Q: What does DFT-r2SCAN give for Ni2CuC2 (space group R-3m)?
A: The mean atomic volume is 9.6 Å³ per atom.

Task: estimate the DFT-r2SCAN result for BiVO4 (space group Pbcn).
Answer: magnetic moment per atom 0.00 Bohr magnetons per atom

Q: What does DFT-r2SCAN give for NbMnRh2 (space group P4/mmm)?
A: The Js is 0.76 T and the spin polarization ratio at the Fermi level is -81 %.

Task: estimate the DFT-r2SCAN result for UPS (space group P4/nmm).
Answer: interband ε2 averaged over 800–2500 nm 20

Task: estimate the DFT-HSE06 result for Tb7Cu3Te12 (space group P31m) (remark: 4f levels left out).
Answer: calculated band gap in the presence of spin-orbit coupling 0.76 eV

Task: estimate the DFT-r2SCAN result for Cu2InF8 (space group C2/m).
Answer: bulk elastic modulus 79 GPa

Q: What does derived from AMSET without the carriers' screening of phonons (r2SCAN's bands fitted to HSE06's, with spin-orbit coupling), and from the phonons' Boltzmann equation (r2SCAN+rVV10) give for K2Sn2O3 (space group I2_13)?
A: The peak n-type ZT at 900 K with the lattice thermal conductivity scaled from 300 K is 0.912.

Task: estimate the r2SCAN+rVV10 result for Tl6IBr5 (space group C2/m).
Answer: principal EFG component Vzz at the I site -1.36 ×10²¹ V/m², ηQ(I) 0.33, magnitude of the I quadrupole coupling constant 22.7 MHz and I NQR frequency ν_NQR (highest line) 6.66 MHz

Task: estimate the DFT-r2SCAN result for Bi3AlO6 (space group Cmc21).
Answer: ΔEf -1.72 eV/atom

Task: estimate the DFT-r2SCAN result for Mn4Co8Al3Ge (space group R-3m).
Answer: Js 1.11 T and spin polarization ratio at the Fermi level 60 %

Task: estimate the GW (G0W0@r2SCAN) result for BaTe2O6 (space group Cmcm).
Answer: calculated minimum vertical gap between the valence and conduction bands 4.47 eV, quasiparticle weight at the valence band maximum 0.79, quasiparticle renormalization factor Z at the CBM 0.81, calculated band gap in the presence of spin-orbit coupling 4.00 eV and calculated min. direct gap (incl. SOC) 4.48 eV

Q: What does DFT (LDA) give for CdMnOS (space group Pmmn) (spins 90° spiral)?
A: The maximum local spin moment is 3.044 μB.